Simulation summary

At the r2SCAN meta-GGA level, V2Rh3Ir3 (P-6m2) shows an interband ε_2 at 0.5 eV of 54, an interband ε_2 at 0.75 eV of 47, an interband ε_2 at 1 eV of 40, an interband ε_2 at 1.25 eV of 47, an interband ε_2 at 1.5 eV of 58 and an interband ε_2 at 2 eV of 60.